First-principles data

Task: estimate the r2SCAN shifted to the HSE06 gap result for HfTlKF₆ [P3̄1c].
Answer: real part of the refractive index at 589 nm with the electric field perpendicular to c 1.54 and RI at 589 nm (along c) 1.53

Task: estimate the r2SCAN shifted to the HSE06 gap result for RhPdLiO₄ [Imma].
Answer: refractive index n_a at 589 nm 3.53, n_b(589 nm) 3.52 and RI at 589 nm (along c) 3.69

Task: estimate the r2SCAN shifted to the HSE06 gap result for ZnSn₂O₁₀P₂ [Fdd2].
Answer: refractive index n_a at 589 nm 1.76, n_b(589 nm) 1.74 and RI at 589 nm (along c) 1.73

Task: estimate the r2SCAN+U shifted to the HSE06 gap result for Cr₂AcLaO₈ [I4̄m2].
Answer: real part of the refractive index at 589 nm with the electric field perpendicular to c 2.03 and RI at 589 nm (along c) 2.16

Q: What does r2SCAN shifted to the HSE06 gap give for Sr2AcGaO5 [I4/mcm]?
A: The real part of the refractive index at 589 nm with the electric field perpendicular to c is 1.95 and the RI at 589 nm (along c) is 1.96.

Q: What does r2SCAN+rVV10 shifted to the HSE06 gap give for C16H28Cl2F6P2Pd [P-1]?
A: The n(589 nm) at 18° from the b axis is 1.65, the n (λ = 589 nm, E at 35° to c) is 1.72 and the refractive index at 589 nm in a direction 36° from the a axis is 1.75.

Q: What does r2SCAN+U shifted to the HSE06 gap give for CoLiK₂F₆ [Immm]?
A: The refractive index n_a at 589 nm is 1.55, the n_b(589 nm) is 1.54 and the RI at 589 nm (along c) is 1.52.

Q: What does r2SCAN shifted to the HSE06 gap give for NbLiO₃ [Pnma]?
A: The refractive index n_a at 589 nm is 2.42, the n_b(589 nm) is 2.38 and the RI at 589 nm (along c) is 2.37.
When NbLiO3 (R3c) is measured, the refractive index is 2.237 (single crystal, at 1064 nm, in the basal plane) and the refractive index is 2.2 (at 550 nm, along c, 300 K).

Q: What does r2SCAN shifted to the HSE06 gap give for HfHo₂S₅ [Pnma]?
A: The refractive index n_a at 589 nm is 2.96, the n_b(589 nm) is 3.03 and the RI at 589 nm (along c) is 2.97.

Task: estimate the r2SCAN shifted to the HSE06 gap result for ScNa₄SbO₆ [C2].
Answer: refractive index n for 589 nm light polarised normal to (001) 1.75, n_b(589 nm) 1.81 and refractive index n_a at 589 nm 1.82

Task: estimate the r2SCAN+U shifted to the HSE06 gap result for Mo₂Co₂NaO₁₀H₃ [C2/m].
Answer: n_b(589 nm) 1.99, n (λ = 589 nm, E at 15° to c) 2.01 and refractive index at 589 nm in a direction 40° from the a axis 2.11

Task: estimate the r2SCAN shifted to the HSE06 gap result for Cr₂ScBi₃O₁₂ [C2/c].
Answer: n_b(589 nm) 2.44, n (λ = 589 nm, E at 32° to c) 2.53 and refractive index at 589 nm in a direction 19° from the a axis 2.57